DFT results

With r²SCAN, we obtain for the (11-20) surface of Y4PdAg2Ga (space group R-3m) (ending in Y4PdAg2Ga over Y4PdAg2Ga) an electron work function of 3.40 eV. With r²SCAN, we obtain for a (101)-oriented surface of K2NiF4-type Ba2RuO4 (outermost layer a half-occupied layer of Ba, subsurface O) an electron work function of 1.26 eV. Calculations on a (110)-oriented surface of Mn3NiSb3 (space group Pnma) with r²SCAN yield an electron work function of 4.33 eV. With r²SCAN, we obtain for a (023)-oriented surface of Sc2InSe4 (space group Cmcm) (outermost layer a half-occupied layer of Se, subsurface Se and Se) an electron work function of 5.08 eV. Calculations on a (112)-oriented surface of Mg2Pd2Ga (space group Immm) with r²SCAN yield an electron work function of 4.16 eV. With HSEsol, we obtain for a (101)-oriented surface of SrMnSb2 (space group P4/nmm) (4.1-Å-thick slab) (remark: not the ground state; doubtful) an electron work function of 3.82 eV. Calculations on a (10-10)-oriented surface of LaRh2NiGa4 (space group R-3m) (6.0-Å-thick slab) with r2SCAN+rVV10 yield an electron work function of 4.06 eV. With r²SCAN, we obtain for a (001)-oriented surface of Hf4PdAg (space group P4/mmm) an electron work function of 4.21 eV. Calculations on the (100) surface of BaAg3In (space group I4mm) (7.5 Å film) with r2SCAN+SOC yield an electron work function of 3.53 eV. Calculations on a (010)-oriented surface of La2ScTiO6 (space group P21/c) (8.5-Å-thick slab) with GGA-PBEsol yield an electron work function of 2.60 eV. With r²SCAN, we obtain for a (0001)-oriented surface of NdAuSb (space group P63/mmc) (outermost layer Nd, subsurface Au) an electron work function of 2.96 eV. With GGA-PBEsol, we obtain for a (110)-oriented surface of MgLaYAl (space group F-43m) (7.9-Å-thick slab) an electron work function of 3.53 eV. Calculations on the (110) surface of BaAg3Sb2 (space group C2/m) (8.8 Å film) with GGA-PBEsol yield an electron work function of 3.51 eV. Calculations on a (114)-oriented surface of Sr2LuPt7P3 (space group I-4m2) with r²SCAN yield an electron work function of 4.07 eV. With r²SCAN, we obtain for a (10-11)-oriented surface of ScTiNi2Sn2 (space group R3m) (outermost layer Sc, subsurface Sn) an electron work function of 3.21 eV. With r²SCAN, we obtain for the (103) surface of YNi2Si2 (space group I4/mmm) (ending in Ni over Si) an electron work function of 4.13 eV.